Calculated properties

Task: estimate the r2SCAN meta-GGA result for Zr4MgC3 (No. 166) (remark: metallic, and in good metals electrons carry most of the heat).
Answer: Pugh ratio (K/G) 1.49, speed of longitudinal sound waves 6.53 km/s, transverse speed of sound 3.88 km/s, average sound velocity 4.30 km/s, Debye temperature (ΘD) 508 K and minimal lattice thermal conductivity (k_min) 1.3 W/mK

Task: estimate the r2SCAN meta-GGA result for Zr6CO (No. 155) (remark: metallic, and in good metals electrons carry most of the heat).
Answer: Pugh ratio (K/G) 2.17, speed of longitudinal sound waves 5.71 km/s, transverse speed of sound 3.05 km/s, average sound velocity 3.41 km/s, Debye temperature (ΘD) 383 K and minimal lattice thermal conductivity (k_min) 0.94 W/mK